Simulation summary

Ru6Sr2NaCsAs6 [P4mm] was studied in r2SCAN+rVV10, where its cell volume V equals 343.0 Å³ and its number of formula units Z equals 1. Within DFT (PBE), Fe3HfB2 [P6/mmm] is found to have a cell volume V of 63.06 Å³ and a number of formula units Z of 1. Within r2SCAN+rVV10, C6H4ClN3O4 [P2_1] is found to have a cell volume V (36 atoms) of 383.0 Å³. 6H-silicon carbide [P6_3mc] was studied in LAK, where its cell volume V equals 124.9 Å³, its number of atoms in the cell equals 12 and its volume per atom equals 10.41 Å³.